At the HSE06 hybrid DFT level, Li2Ti2(PO4)3 in Pbcn shows a calculated band gap of 0.29 eV.
At the r2SCAN meta-GGA level, MoTa₂ in Cmcm shows a nearest neighbours (Ta–Mo) of 2.71 Å.
At the r2SCAN+rVV10 level, Ti(0001)/ML GaSe (remark: the sheet didn't stay whole) shows a unrelaxed work of separation of 5.007 J/m², a spacing of 1.899 Å, a work function of the contact of 4.753 eV and a change of vacuum level on adding the sheet of 0.194 eV.
According to r2SCAN+U, Nb₆UKCl₁₈ in R3 has a magnetisation of 0.053 T.
According to r2SCAN+rVV10, La₂SiP in Cmcm has a wavelength (dip in reflectance) of 480 nm and a reflectance (dip in reflectance) of 34 %.
According to r2SCAN meta-GGA, ZnMg₂Sr₂ in C2/c has a quadrupole coupling size (Mg) of 3.10 MHz, a highest NQR line (Mg) of 0.834 MHz, a field gradient Vzz (Zn) of -1.75 ×10²¹ V/m², a field gradient's asymmetry (Zn) of 0.03, a quadrupole coupling size (Zn) of 5.17 MHz and a highest NQR line (Zn) of 1.55 MHz.
At the r2SCAN+rVV10 with HSE06 band edges level, the Sn_In defect in In₂AgSbTe₂ in Cmc2₁ shows a zero phonon line (hole capture at charge 0) of 0.26 eV, a relaxation energy (hole capture at charge 0) of 0.13 eV, a mean phonon energy (hole capture at charge 0) of 12 meV, a lower bound on the Huang Rhys factor (hole capture at charge 0) of 11.5 and a classical barrier to nonradiative capture (hole capture at charge 0) of 0.03 eV.
According to DFT (PBEsol), Rh₆Y₂BC in Fm-3m has a density of 9.599 g/cm³, a mean distance to the nearest neighbour of 2.224 Å, a lattice constant a of 8.272 Å and a mean distance from the Y site to its 12 nearest neighbours of 2.925 Å.